Formula & Symmetry & Method & Bulk modulus [GPa] \\
\hline
cesium chromium nitride (CsCrN2) & Fd-3m & r2SCAN & 113 \\